{"compound": "CuBC4N4", "space_group": "P-43m", "system": "-4.5% uniaxial strain along [001], other dimensions held", "method": "optB88-vdW", "energy relative to the unstrained cell [meV/atom]": 7.618, "uniaxial stress, positive in tension [GPa]": -3.394}
{"compound": "HfTiSi4", "space_group": "F222", "system": "+1.2% biaxial strain in the (001) plane", "method": "PBEsol", "remark": "doubtful", "energy relative to the unstrained cell [meV/atom]": 4.291}
{"compound": "Ta₅Rh", "space_group": "Cmmm", "system": "under uniaxial strain of +2% in the [100] direction", "method": "r2SCAN+D3(BJ)-ATM", "energy relative to the unstrained cell [meV/atom]": 3.212, "uniaxial stress, positive in tension [GPa]": 3.136}
{"compound": "HgCdSeTe", "space_group": "P3m1", "system": "+1.2% uniaxial strain along [1-100]", "method": "PBEsol", "energy relative to the unstrained cell [meV/atom]": 0.416, "uniaxial stress, positive in tension [GPa]": 0.426}
{"compound": "C49 hafnium digermanide", "system": "under uniaxial strain of -3% in the [100] direction", "method": "PET-OMAD-S (machine-learned potential)", "energy relative to the unstrained cell [meV/atom]": 6.409, "uniaxial stress, positive in tension [GPa]": -3.963}
{"compound": "ErTi₂Ga₄", "space_group": "I4/mmm", "system": "+1% equibiaxial strain in (001)", "method": "SevenNet-0 (machine-learned potential)", "energy relative to the unstrained cell [meV/atom]": 1.113, "mean in-plane stress, positive in tension [GPa]": 0.977}
{"compound": "Hf₃NbO₈", "space_group": "Cmmm", "system": "under uniaxial strain of +2% in the [001] direction", "method": "MACE-MPA-0 (machine-learned potential)", "energy relative to the unstrained cell [meV/atom]": 2.620, "uniaxial stress, positive in tension [GPa]": 3.770}
{"compound": "LaHgSbS", "space_group": "R-3m", "system": "-3.6% biaxial strain in the (0001) plane, other dimensions held", "method": "r2SCAN", "energy relative to the unstrained cell [meV/atom]": 35.69, "mean in-plane stress, positive in tension [GPa]": -5.815}